| crystal | space group | case | functional | result |
|---|---|---|---|---|
| cubic Rb4HfSe4 | P-43m | - | GGA-PBEsol | softest optical mode frequency at q = 0 (negative if unstable) 26.99 cm⁻¹ |
| BaMg3ThN4 | R-3m | - | r²SCAN | density 5.87 g/cm3; E_hull (compound itself excluded from the hull) 134 meV/atom; cohesive energy per atom 4.60 eV per atom |
| tetragonal LaRhPb3 | I4mm | - | GGA-PBE | average volume per atom 28.6 Å³/atom |
| monoclinic BiSbTeS2 | P21/c | - | r2SCAN+D4 | magnetization M 0.00 μB per atom |
| hexagonal RbAu4Sn5 | P63/mmc | - | r²SCAN | density 9.08 g/cm3; E_hull (compound itself excluded from the hull) 40 meV/atom; cohesive energy per atom 3.25 eV per atom; electronic density of states at the Fermi level N(EF) 0.32 per eV per atom |
| tetragonal Rb2BrF | P4/mmm | - | GGA-PBEsol | B0 17 GPa |
| brucite MgH2O2 | P-3m1 | sheet, 3 layers | rev-vdW-DF2 | cleaving energy 0.48 J m⁻² |
| orthorhombic Sr13Ni2Zn2 | Immm | no spin | r²SCAN | average volume per atom 41.9 Å³/atom |